{"compound": "rhombohedral Nb₄SiSe₈", "space_group": "R3m, No. 160", "method": "r²SCAN", "C11 [GPa]": 127, "C12 [GPa]": 46.4, "C13 [GPa]": 39.2, "C33 [GPa]": 127, "C44 [GPa]": 38.4, "C14 [GPa]": 2.5}
{"compound": "rhombohedral BaSrLaRuO₆", "space_group": "R3, No. 146", "system": "[112̄0] axis strained uniaxially by +1.5%", "method": "r²SCAN", "remark": "not the ground state; without LO-TO splitting", "ω_max(Γ) [cm⁻¹]": 724}
{"compound": "monoclinic zirconium molybdate (ZrMo₂O₈)", "space_group": "C2/m, No. 12", "method": "r2SCAN+rVV10", "formation energy per atom [eV/atom]": -2.54}
{"compound": "orthorhombic nickel monocarbide (NiC)", "space_group": "Cmcm, No. 63", "method": "GGA-PBEsol", "density of electronic states g(E) within roughly 0.4 eV on either side of the Fermi level [states/eV per atom]": 0.549}
{"compound": "Na2Th(PO4)2", "space_group": "C2/c", "method": "r²SCAN", "per-atom electron population of the occupied O(2p) states": 5.0, "DOS-weighted average of E − E_VBM over occupied O 2p states [eV]": -2.41}
{"compound": "tetragonal Y₂CuGa₁₂", "space_group": "P4/nbm, No. 125", "method": "r²SCAN", "per-atom electron population of the occupied Ga(4p) states": 2.1, "DOS-weighted average of E − E_F over occupied Ga 4p states [eV]": -4.02}
{"compound": "orthorhombic CaCo₂O₄", "space_group": "Pnma, No. 62", "system": "point defect V_O, 4c site (0.08, 0.25, 0.57), most favorable growth conditions for this defect", "method": "r2SCAN with HSE06 band edges", "charge-state +1 formation energy (E_F at the VB maximum) [eV]": 0.50, "charge-state 0 formation energy (E_F at the VB maximum) [eV]": 2.27, "charge-state -1 formation energy (E_F at the VB maximum) [eV]": 4.56}
{"compound": "Ti2CP", "space_group": "P63/mmc", "method": "GGA-PBEsol", "incompressibility [GPa]": 198}